First-principles data

C₁₄H₁₈N₄O₂S₂Si in C2, no. 5 / hybrid DFT (HSE06) / calculated band gap 3.5 eV
Co₅O₈ in C2, no. 5 / r2SCAN+U / elastic constant (C44) 91.4 GPa / elastic constant (C55) 88.3 GPa / elastic constant (C66) 88.6 GPa / elastic constant (C15) 0.3 GPa / elastic constant (C25) -3.4 GPa / elastic constant (C35) 0.0 GPa
BaLaAgSe₂S in Cmcm, no. 63 / GW (G0W0@r2SCAN) / calculated least direct gap 2.98 eV / quasiparticle weight at valence top 0.77 / quasiparticle weight at conduction bottom 0.80 / calculated band gap with spin-orbit coupling 2.56 eV / calculated least direct gap with spin-orbit coupling 2.95 eV
Cu₃(P₂O₇)₂ in P1̄, no. 2 / r2SCAN shifted to the HSE06 gap / calculated onset above band gap 0.11 eV / onset of direct absorption at 10 per μm 1.96 eV / efficiency of an ideal solar cell 0.5 μm thick by direct absorption 23.9 %
MgAgCl₃ in R3̄, no. 148 / PBE0 / calculated smallest direct gap 5.407 eV
film of Ca₃BiN(110) [Pm3̄m] on SiO₂(011̄1) [P3₂21] / r2SCAN+rVV10 with HSE06 band edges / valence offset (film less substrate) 5.44 eV / conduction offset (film less substrate) -1.72 eV
tetragonal CsN3 in I4/mcm / DFT (r2SCAN) / shear modulus 6 GPa / Young's modulus 17 GPa
TaNb3O10 in Pm / DFT (r2SCAN) / density 4.278 g/cm³ / mean distance to the nearest neighbour 1.851 Å / lattice constant a 5.583 Å / lattice constant b 3.550 Å / lattice constant c 12.14 Å / β of the conventional cell 90.01 °
L21 Co₂FeAl, (001) plane strained biaxially by -2% / SevenNet-0 (machine-learned potential) / lowest optical phonon at the zone centre (negative if imaginary) 178.3 cm⁻¹
ScNbCo₂ in P4/mmm, no. 123 / DFT (r2SCAN) / log moment slope with log volume 1.16 / hydrostatic bulk modulus 139 GPa
AuCu3-type LuPd₃ / DFT (r2SCAN) / states at the Fermi level 0.50 per eV per atom
FeCo₂Mg₄ in I4/mmm, no. 139 / BEEF-vdW / net magnetic moment 0.6 μB/atom
RbTlTeSe₄ in Cm, no. 8 / r2SCAN+rVV10 / formation energy -0.5 eV/atom
CuCoZrS₄ in Imma, no. 74 / r2SCAN + spin-orbit coupling (remark: The undoped crystal's own electrons and holes change the coefficient by 10 μV/K or more up to 10¹⁸ per cm³ at 300 K, up to 10²⁰ at 600 K and up to 10²⁰ at 900 K, and the second set's often at heavier doping and lower temperature too. Those values, of which some even have their sign reversed, hang on the gap, and on giving electrons and holes the same relaxation time. r2SCAN usually makes a gap too narrow) / undoped Seebeck coefficient (a, 300 K) 91 μV/K / undoped Seebeck coefficient (a, 600 K) 34 μV/K / undoped Seebeck coefficient (a, 900 K) 10 μV/K / undoped Seebeck coefficient (b, 300 K) -154 μV/K / undoped Seebeck coefficient (b, 600 K) -83 μV/K / undoped Seebeck coefficient (b, 900 K) -73 μV/K
Pt₂Si(101) [I4/mmm]/LaMg₂(111) [Fd3̄m] / r2SCAN+rVV10 / work of separation 3.10 J/m² / shortest distance across 2.57 Å / contact potential 1.93 eV
Sr₃Zn₄Si₄ in Immm, no. 71 / DFT (r2SCAN) / plasma frequency 3.00 eV / rms Fermi velocity 5.26 ×10⁵ m/s / resistivity times mean free path 31.6 ×10⁻¹⁶ Ω m² / lowest plasma frequency 1.32 eV / highest plasma frequency 3.63 eV / resistivity times mean free path along best axis 21.9 ×10⁻¹⁶ Ω m²